Computed values

Formula & Symmetry & Theory & Result \\
\hline
Nb$_2$AlScTe$_6$ & P-3m1 & HSE06+D3 & cell volume 1064 Å³; number of atoms in the cell 40; volume per atom 26.60 Å³ \\
Zr & Fm-3m & MEAM (force field) & volume of the unit cell (4 atoms) 93.13 Å³ \\
AgZn2In2 & P4/mbm & r²SCAN & unit cell volume (10 atoms) 198.1 Å³ \\
Na2HfF6 & P-31m & r²SCAN & unit cell volume 123.3 Å³; number of atoms in the cell 9 \\
Ni2GaSb & P-6m2 & PBEsol & conventional cell volume 61.17 Å³; number of formula units Z 1; volume per atom 15.29 Å³ \\
ZnTi$_2$N & P6$_3$/mmc & SOGGA & unit-cell volume (Z = 2) 101.5 Å³ \\
ordered Ge$_{1.5}$Si$_{1.5}$N$_4$ & P-6 & r²SCAN+D3(BJ) & cell volume 157.2 Å³; number of atoms in the cell 14; volume per atom 11.23 Å³ \\
Bi$_3$Ag$_3$NiSc & P3m1 & r²SCAN+rVV10 & volume of the conventional unit cell 1818 Å³; number of atoms in the cell 80 \\
Ru$_4$Cu$_3$O$_{12}$ & Cmmm & r²SCAN & cell volume 419.9 Å³; number of atoms in the cell 38 \\
matlockite (PbClF) & P4/nmm & r²SCAN & cell volume (Z = 2) 122.6 Å³ \\
PtLaGe & P6$_3$/mmc & r²SCAN & cell volume 138.3 Å³; number of atoms in the cell 6 \\
Zr$_3$ScN$_5$ & C2/m & r²SCAN & cell volume 473.0 Å³; number of atoms in the cell 36 \\
CaAuBi & P4/nmm & WC & conventional cell volume (Z = 2) 159.4 Å³ \\
Ga$_2$ZnO$_4$ spinel & - & revPBE+D3 & conventional cell volume (Z = 8) 592.5 Å³ \\
MoCrF$_7$ & P-1 & r²SCAN+U+rVV10 & conventional cell volume (54 atoms) 669.6 Å³ \\
Ca2RhAgN & P4/mmm & LDA & unit cell volume (Z = 1) 89.38 Å³ \\
La$_2$SbSe & C2/m & PET-OMat-S (machine-learned potential) & conventional cell volume 253.7 Å³; number of formula units Z 2; volume per atom 31.71 Å³ \\
AlZn$_2$MgCa & I-4m2 & r²SCAN & unit cell volume (Z = 2) 205.7 Å³ \\
AlInSe$_3$ & P6$_3$/mmc & revPBE+D3(BJ) & conventional cell volume (10 atoms) 236.7 Å³; volume per atom 23.67 Å³ \\
W3Co3SnGeSi2 & Pm & PET-OMat-S (machine-learned potential) & unit-cell volume 147.9 Å³; number of atoms in the cell 10; volume per atom 14.79 Å³ \\
La3YSb4 & Cmmm & r²SCAN+rVV10 & unit cell volume (Z = 2) 536.0 Å³ \\
Al$_2$GaN$_3$ & P3m1 & SevenNet-0 (machine-learned potential) & volume of the conventional unit cell 66.00 Å³; number of atoms in the cell 6; volume per atom 11.00 Å³ \\
Li$_5$NBr$_2$ & Immm & MACE-MPA-0 (machine-learned potential) & unit cell volume (Z = 2) 277.3 Å³ \\
MoTa$_3$O$_6$ & R3 & PBEsol & volume of the unit cell (hexagonal axes, Z = 3) 334.2 Å³ \\